DFT results

Formula  Space group  System  Functional  Remark  Result
AgCd2AlSe4(101) surface  I-42m  -  r2SCAN+rVV10  -  surface energy 0.52 J/m2
film of ferroelectric orthorhombic HfO2(100) on cubic TaN(100)  -  -  r2SCAN+rVV10  this method missed its lab check  electronic permittivity of the film along the normal 4.64
WMo  Cmme  -  r²SCAN  -  unscreened plasma energy of free electrons 7.86 eV; least unscreened plasma energy over polarisations 7.75 eV; lowest plasmon 11.03 eV; sunlight absorbed by an opaque piece 36 %; daylight through a 10 nm film 15 %; width of hyperbolic range 0.00 eV
Ta6VMo5  Immm  -  r²SCAN  -  elastic constant (C11) 329 GPa; elastic constant (C12) 152 GPa; elastic constant (C13) 194 GPa; elastic constant (C22) 384 GPa; elastic constant (C23) 148 GPa; elastic constant (C33) 338 GPa
marcasite LiO2  Pnnm  -  r²SCAN  -  theoretical band gap 0.42 eV
CrNp2S6  P2_1/c  -  r²SCAN  -  states at Fermi level with spin-orbit coupling 0.27 per eV per atom
TaPd2Ni  P4/mmm  biaxially strained by -3.6% in the (001) plane  HSE  without LO-TO splitting  highest zone-center phonon frequency 266 cm-1
Mn2Rh9Zn  P4/mmm  -  r²SCAN  -  largest spin moment within a sphere 3.68 μB